Simulation summary

Sr2PoO [P4/nmm] by an estimate of Ce³⁺'s light (r2SCAN+U ΔSCF and a learned potential's force constants, scaled to measurement) => estimated energy of Ce³⁺'s 5d-4f emission 2.24 eV